{"compound": "RbAlSe₂", "space_group": "C2/c", "method": "r²SCAN+rVV10", "total spin moment [μB per formula unit]": 0.00}